Computed values

Q: What does r2SCAN give for Hf4PdZn (Cmmm)?
A: The Zn quadrupolar coupling constant C_Q (absolute value) is 11.5 MHz and the position of the highest-frequency peak in the zinc NQR spectrum is 3.44 MHz.

Task: estimate the r2SCAN+U result for magnesium cobalt vanadium oxide (Mg2CoV2O8) (Cmce) (at 300 K).
Answer: frequency at 50% cumulative lattice thermal conductivity 78 cm-1 and frequency at 90% cumulative lattice thermal conductivity 199 cm-1

Task: estimate the r2SCAN+D3(BJ) result for Bi3SbS4Br4 (P1) (+2.4% biaxial strain in the (100) plane, other dimensions held).
Answer: lowest optical phonon frequency at Γ (imaginary shown as negative) 36.31 cm-1

Task: estimate the r2SCAN result for zirconium titanium palladium antimonide (ZrTi2Pd4Sb4) (Pm).
Answer: cell volume per atom 20 A^3/atom